Calculated properties

Within PET-OMat-S+D3(BJ) (machine-learned potential), RbAgAu$_2$Se$_2$ [C2/m, #12] (remark: doubtful: it relaxed to a cell whose proportions differ from the given one's by over 8%) is found to have a unit cell volume (12 atoms) of 333.7 Å³ and a volume per atom of 27.81 Å³.

Within MACE-MPA-0 (machine-learned potential), germanium diphosphide [Pa$\bar{3}$, #205] is found to have a unit cell volume of 216.6 Å³, a number of formula units Z of 4 and a volume per atom of 18.05 Å³.

rubidium auride [Pm$\bar{3}$m, #221] was studied in r²SCAN, where its unit cell volume (2 atoms) equals 68.95 Å³.

Within r2SCAN+rVV10, LiAgF6 [R-3] is found to have a unit cell volume (hexagonal axes, Z = 3) of 273.6 Å³.

Within PET-OMat-S (machine-learned potential), CrZrCN [R3m, #160] (remark: not the ground state) is found to have a unit cell volume (hexagonal axes, 12 atoms) of 129.3 Å³.

Sr$_2$ZnCd$_3$Al$_2$Si$_2$ [C2, #5] was studied in r2SCAN+D3(BJ), where its unit cell volume (20 atoms) equals 437.1 Å³ and its volume per atom equals 21.86 Å³.

Within LDA, BaSr$_2$SnO [P4/mmm, #123] is found to have a unit cell volume of 136.7 Å³ and a number of formula units Z of 1.

K5AlS4 [I222] was studied in r²SCAN, where its unit cell volume (20 atoms) equals 636.0 Å³.

Within PET-OMat-S (machine-learned potential), TaMo2 [Fmmm] is found to have a unit cell volume of 198.3 Å³ and a number of formula units Z of 4.

Within r²SCAN, Tb$_2$Ru$_2$CuSi [C2/m, #12] is found to have a unit cell volume (12 atoms) of 204.1 Å³.

CuGaSn$_2$O$_6$ [R3, #146] was studied in HSE06, where its unit cell volume (hexagonal axes, 30 atoms) equals 337.8 Å³ and its volume per atom equals 11.26 Å³.

Within PET-OMat-S (machine-learned potential), W$_5$Al [P4/mmm, #123] is found to have a unit cell volume (Z = 1) of 95.34 Å³ and a volume per atom of 15.89 Å³.

Ag$_2$GaAlSe$_4$ [I$\bar{4}$, #82] was studied in PBEsol, where its unit cell volume equals 386.7 Å³ and its number of formula units Z equals 2.

Pd5Te6 [C2/m] was studied in r2SCAN+rVV10, where its unit cell volume equals 511.1 Å³ and its number of formula units Z equals 2.

Within PBE, Mg$_2$MnB$_6$ [C2/m, #12] is found to have a unit cell volume of 161.0 Å³ and a number of formula units Z of 2.

Within PET-OMat-S (machine-learned potential), Ni$_3$Co [P6$_3$/mmc, #194] is found to have a unit cell volume of 86.52 Å³ and a number of atoms in the cell of 8.